First-principles data

hexagonal Pd2Si
functional: MACE-MPA-0 (machine-learned potential)
unit-cell volume (Z = 3): 130.1 Å³
volume per atom: 14.46 Å³

TaCo2B4 in No. 71
functional: r2SCAN
unit cell volume: 116.8 Å³
number of atoms in the cell: 14

ZnGa2Se4 in Fd-3m
functional: HSE06+D3
unit cell volume: 1179 Å³
number of atoms in the cell: 56

Mo2P3 in No. 12
functional: r2SCAN
unit cell volume: 310.8 Å³
number of formula units Z: 4

Bi2O3 in No. 167
functional: LDA
unit cell volume (hexagonal axes): 472.2 Å³
number of formula units Z: 6
volume per atom: 15.74 Å³

Ba2TiPbO6 in No. 123
functional: PBEsol+U
volume of the unit cell (10 atoms): 141.3 Å³
volume per atom: 14.13 Å³

Zr2N in No. 136
functional: PET-OMAD-S (machine-learned potential)
unit cell volume: 94.01 Å³
number of formula units Z: 2
volume per atom: 15.67 Å³

MgPdPt in No. 194
functional: r2SCAN
conventional cell volume (6 atoms): 92.10 Å³

HfZrNiGeSi in No. 8
functional: SevenNet-l3i5 (machine-learned potential)
unit-cell volume (20 atoms): 326.9 Å³

CsPbPS4 in No. 62
functional: r2SCAN
unit cell volume: 809.5 Å³
number of atoms in the cell: 28

Bi2Mg6O9 in No. 2
functional: r2SCAN+U
unit cell volume: 394.4 Å³
number of atoms in the cell: 34

B1 RbCl
functional: PBE
conventional cell volume: 300.6 Å³
number of formula units Z: 4